r2SCAN+rVV10 with HSE06 band edges run on cubic LaS (100)/rhombohedral KErTe2 (10-14) interface (remark: this method failed a lab check: a barrier's change between two metals on one substrate; 4f levels left out) finished: Ec − EF at the interface = 0.14 eV, EF − Ev at the interface = 1.50 eV
r2SCAN with HSE06 band edges run on Nb3Au on AlN(0001) (remark: this method failed its lab check) finished: Ec − EF at the interface = 2.48 eV, EF − Ev at the interface = 3.13 eV
r2SCAN+rVV10 with HSE06 band edges run on rhombohedral Ni3Se2 (11-20)/ferroelectric orthorhombic HfO2 (110) interface, fit 2 (remark: this method failed a lab check: a barrier's change between two metals on one substrate) finished: Ec − EF at the interface = 2.49 eV, EF − Ev at the interface = 3.55 eV
HSE run on interstitial oxygen segregated at the NiSi0.5Ge0.5(10-1)/Si0.5Ge0.5(111) interface, 1.88·10¹⁴ at./cm² (remark: another sort of site lies lower; an idealized interface; the same calculation in r2SCAN failed its lab check) finished: barrier height for electrons (ΦB,n) = 0.47 eV, ΦBp = 0.45 eV
r2SCAN+rVV10 with HSE06 band edges run on Ir (111) bonded to InTaO4 (010) (wolframite type) finished: Ec − EF at the interface = 1.99 eV
r2SCAN+rVV10 with HSE06 band edges run on Immm V3B4(112) on R-3m RbYS2(0001) (remark: this method failed a lab check: a barrier's change between two metals on one substrate) finished: Ec − EF at the interface = 2.92 eV, EF − Ev at the interface = 0.301 eV
r2SCAN+rVV10 with HSE06 band edges run on R-3m PtCoO2(01-12) on I4/mmm Sr2ZnN2(110) (remark: this method failed a lab check: a barrier's change between two metals on one substrate) finished: Ec − EF at the interface = 0.83 eV, EF − Ev at the interface = 0.79 eV
r2SCAN+rVV10 with HSE06 band edges run on Ni(111) on In2O3(0001) (corundum structure) finished: Ec − EF at the interface = -0.10 eV
r2SCAN+rVV10 with HSE06 band edges run on tetragonal Mo3B2 (100)/trigonal BaZnO2 (01-12) interface (remark: this method failed a lab check: a barrier's change between two metals on one substrate) finished: Ec − EF at the interface = 0.85 eV, EF − Ev at the interface = 3.13 eV
r2SCAN+rVV10 with HSE06 band edges run on hexagonal Mg (0001)/hexagonal Si3N4 (11-20) interface, fit 3 (remark: this method failed a lab check: a barrier's change between two metals on one substrate) finished: Ec − EF at the interface = 3.55 eV, EF − Ev at the interface = 2.24 eV
r2SCAN with HSE06 band edges run on α-FeSi2 contact to Si (100), with S segregated at the interface (remark: this method failed its lab check) finished: Ec − EF at the interface = 0.76 eV, EF − Ev at the interface = 0.36 eV
r2SCAN with HSE06 band edges run on TaN contact to GaAs (100) (remark: this method failed a lab check: a barrier's change between two contacts on one III–V crystal; this method failed a lab check: a barrier's change between two nitrides or other such compounds on Si or Ge) finished: Ec − EF at the interface = 0.80 eV, EF − Ev at the interface = 0.43 eV
r2SCAN+rVV10 with HSE06 band edges run on hexagonal Ta4AlC3 (0001)/cubic SrTiO3 (100) interface (remark: this method failed a lab check: a barrier's change between two metals on one substrate) finished: Ec − EF at the interface = 0.07 eV, EF − Ev at the interface = 3.26 eV
r2SCAN+rVV10 with HSE06 band edges run on hexagonal NbSe2 (0001)/orthorhombic RuSb2 (110) interface (remark: this method failed a lab check: a barrier's change between two metals on one substrate) finished: Ec − EF at the interface = -0.0876 eV, EF − Ev at the interface = 0.609 eV
r2SCAN+rVV10 with HSE06 band edges run on hexagonal TaSi2 (10-10)/m-LaVO4 (001) interface (remark: this method failed a lab check: a barrier's change between two metals on one substrate) finished: Ec − EF at the interface = 0.667 eV, EF − Ev at the interface = 4.45 eV
r2SCAN+rVV10 with HSE06 band edges run on TiSi2 (010) [Fddd]/wurtzite-derived Zn2PN3 (100) interface (remark: this method failed a lab check: a barrier's change between two metals on one substrate) finished: Ec − EF at the interface = 1.72 eV, EF − Ev at the interface = 2.49 eV
r2SCAN+rVV10 with HSE06 band edges run on Fm-3m Ni(100) on Fd-3m Ge(100) (remark: this method failed a lab check: a barrier's change between two metals on one substrate) finished: Ec − EF at the interface = 0.662 eV, EF − Ev at the interface = 0.00913 eV; vs expt.: Ni on Ge: Schottky barrier for electrons = 0.49 eV (300 K, n-type; average where reported values spread)
r2SCAN with HSE06 band edges run on LaTe on 6H-SiC(000-1) (remark: this method failed its lab check) finished: Ec − EF at the interface = 2.38 eV, EF − Ev at the interface = 0.53 eV
r2SCAN+rVV10 with HSE06 band edges run on fcc Cu (111)/monoclinic HfSe3 (001) interface (remark: this method failed a lab check: a barrier's change between two metals on one substrate) finished: Ec − EF at the interface = 0.128 eV, EF − Ev at the interface = 0.699 eV
r2SCAN+rVV10 with HSE06 band edges run on α-Co2Si (100)/orthorhombic Sr3P4 (010) interface (remark: this method failed a lab check: a barrier's change between two metals on one substrate) finished: Ec − EF at the interface = 0.55 eV, EF − Ev at the interface = 0.95 eV
r2SCAN with hybrid band edges run on a-Ga2O3 on top of 3C-SiC (remark: a learned potential made the glass; this method failed its lab check) finished: conduction band step from 3C-SiC to Ga2O3 = -0.382 eV, valence band step from Ga2O3 to 3C-SiC = 2.847 eV; vs expt.: the interface of SiC with Ga2O3 (amorphous): conduction band offset = 0.89 eV (SiC's edge is the higher, amorphous Ga2O3 with 6H-SiC, by PVD, XPS Kraut method), valence band offset = 2.8 eV (SiC's edge is the higher, amorphous Ga2O3 with 6H-SiC, by PVD, XPS Kraut method)
r2SCAN+rVV10 with HSE06 band edges run on orthorhombic Hf3AlN (010)/tetragonal Ca4As2O (001) interface (remark: this method failed a lab check: a barrier's change between two metals on one substrate) finished: Ec − EF at the interface = 0.06 eV, EF − Ev at the interface = 1.80 eV
r2SCAN with HSE06 band edges run on Pd2Ga contact to GaN (000-1) (remark: this method failed its lab check) finished: Ec − EF at the interface = 1.90 eV, EF − Ev at the interface = 1.26 eV
r2SCAN+rVV10 with HSE06 band edges run on hexagonal Cr2AlC (10-10)/cubic AlAs (110) interface (remark: this method failed a lab check: a barrier's change between two metals on one substrate) finished: Ec − EF at the interface = 0.55 eV, EF − Ev at the interface = 1.43 eV
r2SCAN with HSE06 band edges run on Ru2B3 contact to Ge (100) (remark: this method failed its lab check) finished: Ec − EF at the interface = 0.55 eV, EF − Ev at the interface = 0.10 eV
r2SCAN with HSE06 band edges run on NbSi2 contact to CdS (10-10) (remark: this method failed a lab check: a barrier's change between two contacts on one III–V crystal; this method failed a lab check: a barrier's change between two nitrides or other such compounds on Si or Ge) finished: Ec − EF at the interface = 0.0714 eV, EF − Ev at the interface = 2.09 eV
r2SCAN+rVV10 with HSE06 band edges run on monolayer MoSi2N4 on Ca2N (remark: this method failed a lab check: a barrier's change between two contacts, against spectra) finished: Ec − EF at the interface = -0.185 eV, EF − Ev at the interface = 2.56 eV
r2SCAN with HSE06 band edges run on Ni2In3 on InP(110) (remark: this method failed its lab check) finished: Ec − EF at the interface = 0.40 eV, EF − Ev at the interface = 0.93 eV
r2SCAN+rVV10 with HSE06 band edges run on Ni (001) bonded to ZrO2-terminated BaZrO3 (001) (cubic perovskite type) finished: Ec − EF at the interface = 1.75 eV
r2SCAN with HSE06 band edges run on Tb contact to β-Ga2O3 (100) (remark: this method failed its lab check; 4f levels left out) finished: Ec − EF at the interface = 0.18 eV, EF − Ev at the interface = 4.01 eV
r2SCAN with HSE06 band edges run on ScSn2 on SiGe(001) (remark: this method failed its lab check) finished: Ec − EF at the interface = 0.29 eV, EF − Ev at the interface = 0.74 eV
r2SCAN with HSE06 band edges run on YCu5 on GaN(0001) (remark: this method failed its lab check) finished: Ec − EF at the interface = 1.23 eV, EF − Ev at the interface = 1.93 eV